| Crystal | Symmetry | System | Theory | Result |
|---|---|---|---|---|
| C₁₂H₁₀CuIN₆ | P-1 | - | r2SCAN+rVV10 | E_f 0.04 eV/atom |
| cubic InAs(110) covered by cuprite Cu₂O(110) | - | - | r2SCAN+rVV10 with HSE06 band edges | valence band discontinuity ΔEv (positive if higher in the film) -0.31 eV; conduction band discontinuity ΔEc (positive if higher in the film) 1.35 eV |
| Rb2CO3 | P21/c | - | DFT-LDA | computed E_gap 3.77 eV |
| Pd₈SiAs₂ | C2/m | - | r2SCAN meta-GGA | elastic stiffness constant C11 200 GPa; elastic stiffness constant C12 135 GPa; elastic stiffness constant C13 128 GPa; elastic stiffness constant C22 229 GPa; elastic stiffness constant C23 161 GPa; elastic stiffness constant C33 208 GPa |
| Nb₃Mn₅Co₃Al | P3m1 | - | r2SCAN meta-GGA | volume 13.2 Å^3/atom |
| Mg₂Ga₅Al₂ | P-1 | - | r2SCAN meta-GGA | first-neighbor distance r(Ga–Al) 2.60 angstrom; first-neighbor distance r(Mg–Ga) 2.77 angstrom |
| Sr₃Ag₄Sn₄ | Immm | - | r2SCAN meta-GGA | volume 26.3 Å^3/atom |
| InGa₂As₃ | Cc | neutral arsenic vacancy defect, 4a site (0.36, 0.41, 0.11), As-rich conditions | r2SCAN+rVV10 | energy of formation with atoms fixed at their unrelaxed positions 3.48 eV |